Simulation summary

Task: estimate the RPBE result for the (310) face of spinel MnSc2S4.
Answer: energy of adsorption of H2O (GGA-RPBE) -0.87 eV